Compound & Symmetry & Theory & E_f [eV atom⁻¹] \\
\hline
La3RhSi3 & C2/m & DFT (r2SCAN) & -0.86 \\